Computed values

We ran rSCAN on the yttrium hafnium tantalum oxide YHfTaO₆ [P-31c] and found that its cell volume is 235.2 Å³ and its number of formula units Z is 2.
When Mo2PSe2 [R-3m] is calculated with r2SCAN+rVV10, the conventional cell volume (hexagonal axes) is 285.2 Å³, the number of formula units Z is 3 and the volume per atom is 19.01 Å³.
We ran DFT-r2SCAN on tetragonal perovskite PTO and found that its volume of the unit cell is 66.22 Å³ and its number of atoms in the cell is 5.
When GdScO3 [Pnma] is calculated with MACE-MPA-0 (machine-learned potential), the unit-cell volume is 254.9 Å³ and the number of atoms in the cell is 20.
We ran N12-SX on cubic gallium arsenide and found that its unit cell volume (8 atoms) is 184.5 Å³.
When vanadium(III) sulfide (V₂S₃) [R-3c] is calculated with DFT-PBEsol, the unit cell volume (hexagonal axes, 30 atoms) is 449.1 Å³.
We ran DFT-r2SCAN on HgV2P4O14 [P-1] and found that its unit-cell volume is 258.2 Å³, its number of formula units Z is 1 and its volume per atom is 12.30 Å³.
We ran r2SCAN+rVV10 on graphite (carbon) [P6₃/mmc] and found that its conventional cell volume is 34.78 Å³, its number of atoms in the cell is 4 and its volume per atom is 8.694 Å³.
We ran DFT-PBEsol on AlAsGa₂InP₃ [Pm] and found that its cell volume V is 176.6 Å³ and its number of formula units Z is 1.
We ran OFR2 on GeSnTaZr [P3m1] and found that its cell volume (Z = 4) is 332.3 Å³.
When intermetallic Ti₃Ru [Fm-3m] is calculated with DFT-r2SCAN, the unit-cell volume (16 atoms) is 252.2 Å³.
When Sc2InN3 [I4/mmm] is calculated with DFT-PBE, the volume of the conventional unit cell is 144.4 Å³, the number of formula units Z is 2 and the volume per atom is 12.03 Å³.
We ran PET-OMAD-S (machine-learned potential) on AlAs₃GaIn₂P [Pmm2] and found that its volume of the conventional unit cell is 197.5 Å³, its number of formula units Z is 1 and its volume per atom is 24.69 Å³.
When AgAu3In [P21/m] is calculated with DFT-r2SCAN, the volume of the unit cell is 182.5 Å³ and the number of atoms in the cell is 10.
When CoGe2 [I4/mcm] is calculated with SevenNet-l3i5 (machine-learned potential), the unit cell volume (Z = 4) is 171.1 Å³.
When Ba₃Ho₂P₄S₁₆ [Pbcn] is calculated with AM05, the cell volume V (100 atoms) is 2477 Å³.
When the strontium rhodium boride Sr₂Rh₅B₄ [Fmmm] is calculated with DFT-r2SCAN, the conventional cell volume (44 atoms) is 627.4 Å³.
When GdPdBi [F-43m] is calculated with PBE0, the unit-cell volume is 303.8 Å³ and the number of formula units Z is 4.
When Sc2InSe [P63/mmc] is calculated with DFT-r2SCAN, the unit cell volume is 180.2 Å³ and the number of atoms in the cell is 8.
When the copper strontium selenide Cu₂SrSe₂ [P-3m1] is calculated with DFT-PBEsol, the conventional cell volume (5 atoms) is 101.9 Å³ and the volume per atom is 20.38 Å³.
When CaF₆He₂Ti [Fm-3m] is calculated with DFT-PBEsol, the cell volume is 560.5 Å³, the number of formula units Z is 4 and the volume per atom is 14.01 Å³.
When B2 RuAl [Pm-3m] is calculated with DFT-PBEsol, the unit cell volume (2 atoms) is 26.36 Å³.
We ran SG4 on ordered Sn₀.₁₂₅Ge₀.₂₅Si₀.₆₂₅ [P-42m] and found that its conventional cell volume is 176.4 Å³ and its number of atoms in the cell is 8.
When intermetallic YFeGa [P4/nmm] is calculated with DFT-PBEsol, the cell volume V (Z = 2) is 109.9 Å³.